DFT (r2SCAN) gives N in an interstitial position ($\mathrm{N_{i}}$) in TaLiO$_{2}$ [P6$_{3}$/mmc, hexagonal] (remark: may include the filling of a band) a binding energy of one added N atom of -4.13 eV. DFT (r2SCAN) predicts that OsHgY$_{2}$O$_{8}$ [Cmmm, orthorhombic] has a nearest neighbours (Os–O) of 1.84 Å, a nearest neighbours (Hg–O) of 2.00 Å and a nearest neighbours (Y–O) of 2.21 Å. r²SCAN+rVV10 with HSE06 band edges predicts that F-43m SiC(111)B on F-43m BP(111)A, fit 3 has a valence offset (film less substrate) of -1.84 eV and a conduction offset (film less substrate) of -1.57 eV. OFR2 predicts that TaAl2 [Pnma] (remark: doubtful: it includes the strain energy of another functional's geometry) has a formation energy of -0.29 eV/atom.